First-principles data

formula  symmetry  case  method  remark  result  expt.
hexagonal CdS  -  +1% uniaxial strain along [1-100], other dimensions held  mBEEF  -  computed minimum vertical band gap 1.857 eV  unstrained CdS (greenockite, P63mc): band gap = 2.4 eV
NiTbC2  Amm2, orthorhombic  -  r2SCAN meta-GGA  -  average QTAIM atomic volume of Tb 14.9 Å3; average QTAIM atomic volume of Ni 12.4 Å3; average QTAIM atomic volume of C 10.7 Å3  -
ScBiSr2O6  P2_1/c, monoclinic  electrons as charge carriers  HSE06+SOC  -  thermopower at 900 K for a doping level of 1e+18 cm⁻³ -682 μV/K; thermopower at 900 K for a doping level of 1e+19 cm⁻³ -484 μV/K; thermopower at 900 K for a doping level of 1e+20 cm⁻³ -290 μV/K; thermopower at 900 K for a doping level of 1e+21 cm⁻³ -124 μV/K  -
ZnGaInO4  P2/m, monoclinic  interstitial F neighboring a Sn dopant on an In site, an ordered alloy  HSE06 hybrid DFT  Sn_In–F_i(+2) can rearrange into a lower defect; Sn_In–F_i can rearrange into a lower defect; F_i can rearrange into a lower defect  association energy (> 0 is attractive) for Fermi level at the valence band maximum -0.63 eV  -
PdNiSb6  C2/m, monoclinic  121Sb Mössbauer effect  r2SCAN+rVV10  -  mean IS (vs. InSb) -1.56 mm/s  -
TiIn2F6  C2/m, monoclinic  (010) surface, 3.8 Å film  HSEsol  -  computed electronic band gap 3.68 eV  -
CoNi3Cu2Sn2  Fmmm  at 3 GPa  r2SCAN meta-GGA  -  lowest q = 0 optical phonon frequency ν_opt (minus sign if imaginary) 75.49 cm⁻¹  -
Ge2AsS2  C2/m, monoclinic  p-type conduction  r2SCAN+SOC  The undoped crystal's own electrons and holes change the coefficient by 10 μV/K or more up to 10²¹ per cm³ at 300 K, up to 10²¹ at 600 K and up to 10²¹ at 900 K, and the second set's often at heavier doping and lower temperature too. Those values hang on the overlap, and on giving electrons and holes the same relaxation time. r2SCAN can close a real gap. HSE06 gives these bands no gap  thermopower at 300 K for a doping level of 1e+18 cm⁻³ 6 μV/K; thermopower at 300 K for a doping level of 1e+20 cm⁻³ 5 μV/K; thermopower at 300 K for a doping level of 1e+21 cm⁻³ 2 μV/K  -
Al3Ag2Ba2  C2/m, monoclinic  -  r2SCAN meta-GGA  -  elastic modulus c11 63.3 GPa; elastic modulus c12 16.7 GPa; elastic modulus c13 20.1 GPa; elastic modulus c22 84.4 GPa; elastic modulus c23 22.4 GPa; elastic modulus c33 73.2 GPa  -
Al2Mg  Fd-3m, cubic  -  r2SCAN meta-GGA  -  average Bader charge of Mg 1.53 e; average Bader charge of Al -0.77 e  -
V2PdO6  P4_2/mnm, tetragonal  -  r2SCAN+U  -  theoretical density 5.57 g/cm^3; ΔE vs. competing phases 84 meV per atom  -
AgPt3B  P-6m2, hexagonal  -  r2SCAN meta-GGA  -  Pt 5d orbital occupancy per atom 8.9; Pt 5d-band center vs. EF (occupied states) -3.50 eV; Ag 4d orbital occupancy per atom 9.9; Ag 4d-band center vs. EF (occupied states) -3.87 eV; B 2p orbital occupancy per atom 2.5; B 2p-band center vs. EF (occupied states) -5.54 eV  -